First-principles data

Formula  Symmetry  Theory  Remark  CaAu₅Ga₂–CaAu₅Ge₂ mixing energy (Immm endmembers as reference) [meV atom⁻¹]
Au₅CaGaGe  Imm2, No. 44  HSEsol  doubtful: it includes the strain energy of another functional's geometry  -0.284